{"formula": "Lu2BaF8", "sg": "C2", "xc": "PBE0", "calculated Eg (direct) [eV]": 9.72, "ρ [g cm⁻³]": 5.56, "formation energy with respect to competing phases [meV per atom]": 77}
{"formula": "Mg4Ni2U2O11", "sg": "P4/mmm", "xc": "r2SCAN+U", "calculated Eg (direct) [eV]": 1.44}
{"formula": "CaC2", "sg": "C2/m", "xc": "HSE06", "calculated Eg (direct) [eV]": 4.24}
{"formula": "beta-PbF2", "xc": "PBE", "calculated Eg (direct) [eV]": 4.56, "expt.": "band gap 5.0 eV (CaF2 type, approximate)"}
{"formula": "LaIBr2", "sg": "Cmcm", "xc": "HSE06", "calculated Eg (direct) [eV]": 3.32}
{"formula": "Tm3Li2PS4", "sg": "P3m1", "xc": "HSE06", "remark": "4f levels left out", "calculated Eg (direct) [eV]": 2.51}
{"formula": "TaAcBa2O6", "sg": "C2/m", "xc": "HSE06", "calculated Eg (direct) [eV]": 5.24}
{"formula": "CrGaSe3", "sg": "P-3m1", "xc": "r2SCAN+rVV10", "calculated Eg (direct) [eV]": 0.38}